Computed values

Formula; Symmetry; Method; Result
AlCo4Si3; R3; DFT-r2SCAN; volume of the conventional unit cell (hexagonal axes, Z = 3) 261.4 Å³
PdPt6; R-3m; PET-OMat-S (machine-learned potential); "volume of the conventional unit cell (hexagonal axes) 329.9 Å³; number of formula units Z 3"
C5SiSn2; Pmm2; DFT-r2SCAN; "volume of the conventional unit cell 104.4 Å³; number of formula units Z 1; volume per atom 13.05 Å³"
Au2BaH2S2Sr; P4mm; PET-MAD-S 1.6 (machine-learned potential); "volume of the conventional unit cell 157.4 Å³; number of formula units Z 1; volume per atom 19.68 Å³"
BiCsH; C2/m; DFT-HSE06; volume of the conventional unit cell (12 atoms) 459.6 Å³
ordered Mo0.5W0.5B2; Cm; DFT-r2SCAN; volume of the conventional unit cell (12 atoms) 109.7 Å³
AlS2Se2Ta; Pm; r2SCAN+D3(BJ); "volume of the conventional unit cell 128.1 Å³; number of atoms in the cell 6"
GaIrTe8V3; R3m; DFT-PBEsol; volume of the conventional unit cell (hexagonal axes, 39 atoms) 924.7 Å³
CaNiSi2; Cmcm; DFT-HSE06; volume of the conventional unit cell (16 atoms) 266.2 Å³
MgN2Sc4Ti2Zn; I4/mmm; TM; "volume of the conventional unit cell 326.0 Å³; number of formula units Z 2"
AsGaNa; C2/m; DFT-r2SCAN; volume of the conventional unit cell (Z = 4) 277.8 Å³
Nb2P3Ta; Cm; DFT-PBEsol; "volume of the conventional unit cell 186.5 Å³; number of formula units Z 2; volume per atom 15.54 Å³"
ZrAl6; Fm-3m; DFT (LDA); "volume of the conventional unit cell 504.0 Å³; number of atoms in the cell 28"
AgCdPd2; Fm-3m; OFR2; volume of the conventional unit cell (Z = 4) 258.3 Å³
MgPdZn2; P4/mmm; HISS; "volume of the conventional unit cell (Z = 1) 60.96 Å³; volume per atom 15.24 Å³"
Pd3Sb4Sr2; P-4m2; PET-OMat-S (machine-learned potential); "volume of the conventional unit cell (9 atoms) 235.3 Å³; volume per atom 26.14 Å³"
As4CuZr2; P-4m2; PET-OMat-S (machine-learned potential); "volume of the conventional unit cell (7 atoms) 131.3 Å³; volume per atom 18.76 Å³"
BaBrSe; Immm; DFT-HSE06; "volume of the conventional unit cell (Z = 4) 445.8 Å³; volume per atom 37.15 Å³"
InNiTb; P-62m; DFT-r2SCAN; "volume of the conventional unit cell (9 atoms) 180.0 Å³; volume per atom 20.00 Å³"
CsSc3Te5; C2/m; r2SCAN+rVV10; "volume of the conventional unit cell (Z = 4) 1189 Å³; volume per atom 33.04 Å³"
Sb2Se5Si; P21/c; r2SCAN+rVV10; volume of the conventional unit cell (Z = 8) 1793 Å³
LuInO2F2; Pc; DFT-PBEsol; volume of the conventional unit cell (Z = 2) 155.6 Å³
AlGaIn2P4; Fmm2; DFT-PBE; "volume of the conventional unit cell 1501 Å³; number of formula units Z 8"
GeSiW; I4mm; DFT-PBE; "volume of the conventional unit cell 87.24 Å³; number of formula units Z 2"